[r2SCAN] La3AgSnS7 (P63), neutral Sn vacancy, Sn-rich (remark: ends as S on Sn's site beside a vacancy of S): Δμ_tot = 0.0 μB
[r2SCAN] FeCoAl (P3m1): volume dependence of the magnetic moment, ∂ln m/∂ln V = 1.11, bulk modulus = 165 GPa
[r2SCAN+DMFT at 600 K with a fixed double counting, paramagnetic] Fe7Ge (Im-3m), double counting: fixed, kelvin: 600: PM-state E_gap (DMFT) = 0.0 eV, largest long-lived local moment along one axis in paramagnetic DMFT = 2.20 μB, largest equal-time local moment ⟨m_z²⟩^(1/2) from dynamical mean-field theory (DMFT) = 2.55 μB
[r2SCAN] Sc6AsP5 (C2/m) (remark: metallic, and in good metals electrons carry most of the heat): B/G = 1.48, longitudinal sound velocity = 7.26 km s⁻¹, shear sound velocity = 4.33 km s⁻¹, average sound speed v_avg = 4.79 km s⁻¹, Debye temperature T_D = 534 K, minimal lattice thermal conductivity (k_min) = 1.2 W/m-K
[r2SCAN] Sn15Os3O14 (Cm): electron effective mass m* = 1.10 m0
[r2SCAN] NaGdRhH6 (F-43m): bare plasma frequency ω_pl = 2.80 eV, square root of the mean-square Fermi velocity = 4.11 ×10⁵ m/s, resistivity–mean free path product (ρλ) = 26.2 ×10⁻¹⁶ Ω m²
[r2SCAN] Cd3HgS2Te2 (P3m1): wavenumber of the lowest-lying optical phonon at the Brillouin zone centre (negative if imaginary) = 17.35 cm⁻¹
[HSE06] Al in place of Si at the interface of CoSi2(110) on Si(110), 1.59×10¹⁴ per cm² (remark: the contact is strongly strained; an idealized interface; the same calculation in r2SCAN failed its lab check): relative energy when substituting for Si in the bulk-like region of Si (main interface site = 0) = 1.36 eV, energy change on moving the impurity from the main interface site to a substitutional site in the third atomic layer of Si = 0.98 eV, ΔE vs. main interface site (Si site, CoSi2 atomic layer 1) = 0.00 eV, E(Si site, 2nd CoSi2 atomic layer) − E(main interface site) = 0.11 eV, energy difference ΔE (Si site in the bulk-like region of CoSi2 minus main interfacial site) = 0.32 eV
[r2SCAN shifted to the HSE06 gap] KPrCr2O8 (P-3m1) (remark: 4f levels left out): direct absorption onset at α = 1 μm⁻¹ = 4.16 eV, theoretical energy difference ΔE (absorption onset minus band gap) = 0.06 eV, direct absorption onset at α = 10 μm⁻¹ = 4.21 eV, α_direct at λ = 589 nm = 0.00 per μm, theoretical maximum power conversion efficiency of a 0.5 μm thick solar cell from direct absorption = 0.0 %
[r2SCAN] LaRuRhB2 (F222): L* (CIELAB colour) = 75, CIELAB a* = -2, CIE 1976 b* coordinate = 0.00, CIELAB chroma C* = 2
[r2SCAN+rVV10+SOC] Y8NSe3S3 (R-3m), neutral native Y interstitial (Y_i), 30-atom cell: density of states N(E) averaged over approximately E_F ± 0.4 eV = 0.410 states/eV per atom
[r2SCAN] SrNiRuSi2 (I-4m2): shear modulus μ = 64.0 GPa, elastic modulus = 152 GPa, Poisson ratio (ν) = 0.19, crystal density = 5.76 g/cm3, bulk modulus = 66.1 GPa, A_U = 2.0
[r2SCAN+rVV10] AgHg2InS4 (I-42m): average self-force constant of Ag = 49 N/m, average self-force constant of Hg = 67 N/m, average self-force constant of In = 156 N/m, average self-force constant of S = 123 N/m
[PET-OMAD-S (machine-learned potential)] Ti6GaSn (Pmm2): mean atomic volume = 16.6 Å³/atom
[r2SCAN] Hf3Zr3ZnBi2 (P-62m): total DOS at the Fermi energy calculated with SOC = 0.47 per eV per atom
[r2SCAN+rVV10 shifted to the HSE06 gap] Cs2Pd3Po4 (Fmmm): n_∞ = 3.45, high-frequency dielectric constant ε_∞ = 11.9, refractive index at 589 nm = 3.14, long-wavelength refractive-index anisotropy = 0.528, birefringence value (Δn) at λ = 589 nm = 0.928, direct absorption onset at α = 1 μm⁻¹ = 0.85 eV
[HSE06] KLaFe(CN)6 (P-31c), (10-12) surface, ending in N over N (out of C2N), 2 C (out of C2N) and N, from the bulk band edges: VBM depth below vacuum = 6.75 eV
[GW (G0W0 from r2SCAN)] Ba2TiOF6 (Cc): theoretical direct gap E_g^dir = 7.16 eV, QP renormalization factor Z_VBM = 0.78, QP renormalization factor Z_CBM = 0.76, theoretical SOC-corrected band gap = 7.16 eV, theoretical lowest direct energy gap with spin–orbit effects = 7.16 eV
[r2SCAN+rVV10 with HSE06 band edges] InGaP2(001) (P-4m2) [zincblende (100)]/GaAs(100) (F-43m) interface, coincidence cell 2: barrier height for holes going from InGaP2 to GaAs = -0.419 eV, barrier height for electrons going from GaAs to InGaP2 = 0.0556 eV; vs observed: the interface of Ga0.5In0.5P with GaAs: conduction band offset 221 meV, or 0.221 eV (Ga0.5In0.5P's edge is the higher, film, lattice-matched, from well depth fitted to low-temperature absorption spectrum, infrared intersubband absorption); the interface of In0.5Ga0.5P with GaAs: valence band offset 0.24 eV (in size, capacitance profiling)
[r2SCAN+SOC] ilmenite-type TiSnO3 (R-3): Seebeck tensor component S_aa at 900 K without doping = 501 μV K⁻¹, S_c (undoped, 900 K) = 402 μV K⁻¹
[r2SCAN] Ba3ZnSn3 (C2/m): elastic tensor component C11 = 58.1 GPa, elastic tensor component C12 = 21.3 GPa, elastic tensor component C13 = 14.4 GPa, elastic tensor component C22 = 56.6 GPa, elastic tensor component C23 = 18.0 GPa, elastic tensor component C33 = 70.4 GPa
[r2SCAN+rVV10] BaAu2SnS4 (C222_1), at 600 K: intragranular κ_lat along the a axis (grain size 100 nm) = 0.85 W/m-K, single-grain lattice thermal conductivity κ_l (b axis, 100 nm grain) = 0.36 W/m-K, κ_L along c in a single 100 nm grain = 0.41 W/m-K
[WC] MnZn3Pt12 (Im-3m): density of states N(E) averaged over approximately E_F ± 0.4 eV = 0.777 states/eV per atom, electron spin polarization in an energy window around E_F = 8.61 %, largest local magnetic moment (spin contribution) = 3.660 μB
[r2SCAN] WMo15 (Cmmm): mean Bader effective charge Q_B of W = -0.19 e, mean Bader effective charge Q_B of Mo = 0.01 e
[r2SCAN] La3Rh2Ga2 (Pbcm): ρλ figure of merit along the worst transport axis = 56.8 ×10⁻¹⁶ Ω m²
[r2SCAN with HSE06 band edges] AgZnAlF6 (P-31c), F vacancy, in the growth that favours it most: formation energy (E_F = E_g/2) = 2.41 eV
[HSE06] MgScNO (Pbcm), at 3 GPa: longest N bond length in the first coordination shell = 2.184 Å, ΔV/V_0 = -1.905 %
[r2SCAN+rVV10] C7H6Cl4N2O2 (Cc): electron effective mass along the a axis = 2.2 m0, electron effective mass m_e* along the c direction = 7.6 m0
[r2SCAN] YPd2Zn (Pmmn): V_zz(Y) = 3.05 ×10²¹ V/m², electric field gradient asymmetry η at the yttrium nucleus = 0.42, V_zz(Pd) = 4.00 ×10²¹ V/m², electric field gradient asymmetry η at the palladium nucleus = 0.32, Pd NQCC (absolute value) = 63.8 MHz, maximum palladium nuclear quadrupole resonance (NQR) frequency = 18.8 MHz
[r2SCAN+rVV10] Sc3SiSe2 (P-3m1): shear modulus μ = 54 GPa, elastic modulus = 132 GPa
[r2SCAN] Tl24SrZn7Cl40 (I-4m2), (100) surface (remark: perhaps lowered by a distortion): γ_surf = 0.16 J m⁻²
[r2SCAN] ScTi2N3 (Immm): temperature coefficient of resistivity at room temperature = 0.45 % per K, electrical resistivity at 77 K = 1.3 micro-ohm cm, lowest 8 nm nanowire resistivity among the three axes at room temperature = 25 micro-ohm cm, current-weighted carrier mean free path ℓ (300 K) = 5.0 nm, Drude lifetime τ_D at room temperature = 7.0 fs, electronic part of the thermal conductivity at room temperature derived from the electrical resistivity via the W–F law = 39 W/m-K